r²SCAN gives GaPdSr [P-6m2, #187] an unscreened Drude plasma frequency ħω_p of 5.64 eV, a smallest principal value of unscreened ħω_p of 4.31 eV, an energy of the lowest-lying plasmon of 10.88 eV, a plasmonic FOM (−Re ε/Im ε) at 633 nm of 1.5 and a solar-weighted absorptance of an optically thick sample of 33 %.
r²SCAN gives LaMg11Rh [C2/m, #12] an unscreened Drude plasma frequency ħω_p of 3.76 eV, a smallest principal value of unscreened ħω_p of 3.46 eV, an energy of the lowest-lying plasmon of 11.39 eV, a plasmonic FOM (−Re ε/Im ε) at 633 nm of 0.83, a solar-weighted absorptance of an optically thick sample of 29 % and a T_vis of a 10 nm film of 26 %.
r²SCAN predicts that GaIr5Nb4 [Pmmm, #47] has an unscreened Drude plasma frequency ħω_p of 5.79 eV, a smallest principal value of unscreened ħω_p of 3.65 eV, an energy of the lowest-lying plasmon of 13.53 eV, a solar-weighted absorptance of an optically thick sample of 37 %, a T_vis of a 10 nm film of 14 % and a hyperbolic bandwidth of 0.00 eV.
r²SCAN predicts that Co4InTi [F-43m, #216] has an unscreened Drude plasma frequency ħω_p of 3.45 eV, an energy of the lowest-lying plasmon of 14.76 eV, a plasmonic FOM (−Re ε/Im ε) at 633 nm of 0.19, a solar-weighted absorptance of an optically thick sample of 37 %, a T_vis of a 10 nm film of 19 % and an interband ε2 averaged over 800–2500 nm of 49.
r²SCAN gives Ba2Ge4PdZn3 [P-4m2, #115] an unscreened Drude plasma frequency ħω_p of 4.37 eV, a smallest principal value of unscreened ħω_p of 2.77 eV, an energy of the lowest-lying plasmon of 12.15 eV, a solar-weighted absorptance of an optically thick sample of 40 %, a T_vis of a 10 nm film of 29 % and a hyperbolic bandwidth of 0.00 eV.
r²SCAN predicts that Ca4MgZn [P4/mmm] has an unscreened Drude plasma frequency ħω_p of 4.34 eV, a smallest principal value of unscreened ħω_p of 4.13 eV, an energy of the lowest-lying plasmon of 9.58 eV, a plasmonic FOM (−Re ε/Im ε) at 633 nm of 2.2, a solar-weighted absorptance of an optically thick sample of 27 % and a T_vis of a 10 nm film of 60 %.
r²SCAN+rVV10 gives Co2SbTe2 [P63/mmc, #194] an unscreened Drude plasma frequency ħω_p of 3.93 eV, a smallest principal value of unscreened ħω_p of 2.24 eV, an energy of the lowest-lying plasmon of 6.69 eV, a plasmonic FOM (−Re ε/Im ε) at 633 nm of 0.02, a solar-weighted absorptance of an optically thick sample of 45 % and a T_vis of a 10 nm film of 31 %.
r²SCAN gives Ga4RuSr [Pmma, #51] an unscreened Drude plasma frequency ħω_p of 3.99 eV, a smallest principal value of unscreened ħω_p of 2.41 eV, an energy of the lowest-lying plasmon of 13.66 eV, a solar-weighted absorptance of an optically thick sample of 46 %, a T_vis of a 10 nm film of 21 % and a hyperbolic bandwidth of 0.00 eV.
r²SCAN+rVV10 gives AsBi2SbSc4 [P2/m, #10] an unscreened Drude plasma frequency ħω_p of 2.54 eV, a smallest principal value of unscreened ħω_p of 2.40 eV, an energy of the lowest-lying plasmon of 15.81 eV, a solar-weighted absorptance of an optically thick sample of 55 %, a T_vis of a 10 nm film of 30 % and a hyperbolic bandwidth of 0.00 eV.
r²SCAN predicts that CoRuP4 [P2/m] has an unscreened Drude plasma frequency ħω_p of 2.19 eV, a smallest principal value of unscreened ħω_p of 1.56 eV, an energy of the lowest-lying plasmon of 22.81 eV, an interband transition threshold of 0.52 eV, a solar-weighted absorptance of an optically thick sample of 58 % and a T_vis of a 10 nm film of 30 %.
r²SCAN predicts that AuRu5Y6 [Immm, #71] has an unscreened Drude plasma frequency ħω_p of 5.13 eV, an energy of the lowest-lying plasmon of 11.49 eV, a plasmonic FOM (−Re ε/Im ε) at 633 nm of 0.40, a solar-weighted absorptance of an optically thick sample of 40 %, a T_vis of a 10 nm film of 39 % and a hyperbolic bandwidth of 0.00 eV.
r²SCAN predicts that Au3Ba2GaGe4 [P-4m2, #115] has an unscreened Drude plasma frequency ħω_p of 3.97 eV, a smallest principal value of unscreened ħω_p of 2.31 eV, an energy of the lowest-lying plasmon of 11.97 eV, a plasmonic FOM (−Re ε/Im ε) at 633 nm of 0.14, a solar-weighted absorptance of an optically thick sample of 40 % and a T_vis of a 10 nm film of 29 %.
r²SCAN gives Al3Mg3RhSi2 [P-62m, #189] an unscreened Drude plasma frequency ħω_p of 5.34 eV, a smallest principal value of unscreened ħω_p of 5.19 eV, an energy of the lowest-lying plasmon of 16.06 eV, a solar-weighted absorptance of an optically thick sample of 43 %, a T_vis of a 10 nm film of 21 % and a hyperbolic bandwidth of 0.00 eV.
r²SCAN gives NbMnCoPt [Pmmm] an unscreened Drude plasma frequency ħω_p of 4.42 eV, a smallest principal value of unscreened ħω_p of 3.83 eV, an energy of the lowest-lying plasmon of 13.06 eV, a solar-weighted absorptance of an optically thick sample of 41 %, a T_vis of a 10 nm film of 11 % and a hyperbolic bandwidth of 0.00 eV.
r²SCAN gives Al2ScZr [P4/mmm, #123] an unscreened Drude plasma frequency ħω_p of 4.33 eV, a smallest principal value of unscreened ħω_p of 3.77 eV, an energy of the lowest-lying plasmon of 15.51 eV, a solar-weighted absorptance of an optically thick sample of 45 %, a T_vis of a 10 nm film of 26 % and a hyperbolic bandwidth of 0.00 eV.
r²SCAN predicts that ScNbRh2 [P4/mmm] has an unscreened Drude plasma frequency ħω_p of 5.53 eV, a smallest principal value of unscreened ħω_p of 5.23 eV, an energy of the lowest-lying plasmon of 11.87 eV, a plasmonic FOM (−Re ε/Im ε) at 633 nm of 0.16, a solar-weighted absorptance of an optically thick sample of 39 % and a T_vis of a 10 nm film of 22 %.